{"compound": "LaCuI", "space_group": "C2/m", "method": "r2SCAN+rVV10", "exfoliation energy [meV/Å²]": 14.1}